DFT results

When Ga4SnSb2S in I-42m is calculated with r2SCAN+rVV10, the ρ is 5.27 g/cc, the decomposition energy ΔEd (compound minus competing phases) is 69 meV/atom and the cohesive energy Ec is 3.26 eV atom⁻¹.
When BaPbSe3 in C2/m is calculated with HSE, the ρ is 5.491 g/cc, the mean nearest-neighbor separation is 2.678 Å, the cell length a is 14.01 Å, the b-axis length is 10.83 Å, the c-axis length is 4.637 Å and the conventional-cell β is 91.16 deg.
When a-Se0.72Ge0.23Ga0.05 is calculated with r2SCAN+rVV10 (remark: a learned potential made the glass), the mass density is 4.109 g/cc, the Young's modulus of elasticity is 14.279 GPa, the average number of nearest neighbors per atom is 2.597, the mean bond length is 2.382 Å and the E_form is -0.196 eV atom⁻¹.
We ran r²SCAN on AcIr2Sn2 in P4/nmm and found that its ρ is 12.43 g/cc, its decomposition energy ΔEd (compound minus competing phases) is -57 meV/atom, its cohesive energy Ec is 5.52 eV atom⁻¹ and its N(EF) is 0.55 per eV per atom.
When a-Al0.52Si0.26Ta0.15Ti0.07O1.81 is calculated with a learned potential, the mass density is 3.510 g/cc, the atomic density is 73.581 atoms/nm³ and the average cation coordination number is 4.450.
We ran r²SCAN on Mg5Ag2Sb4 in I-4 and found that its ρ is 4.66 g/cc, its decomposition energy ΔEd (compound minus competing phases) is 28 meV/atom and its cohesive energy Ec is 2.59 eV atom⁻¹.
We ran r2SCAN+rVV10 on Sr4Bi2ScInO12 in P-1 and found that its ρ is 6.71 g/cc, its decomposition energy ΔEd (compound minus competing phases) is 1 meV/atom and its cohesive energy Ec is 5.18 eV atom⁻¹.
We ran r2SCAN+rVV10 on a-Si0.91Sr0.09O1.91 (remark: a learned potential made the glass) and found that its mass density is 2.49 g/cc.